First-principles data

compound, symmetry, method, hyperbolic bandwidth [eV], ⟨ε2^inter⟩ (800–2500 nm)
Y₂Zn₃Si, #25, DFT-r2SCAN, 0.00, 30
Rh₂PtGa₂, #164, DFT-r2SCAN, 0.00, 21
Mg₃Pt₁₂Sb, #123, DFT-r2SCAN, 0.00, 38
Pt₄Cu₃Al₂, #164, DFT-r2SCAN, 0.00, 35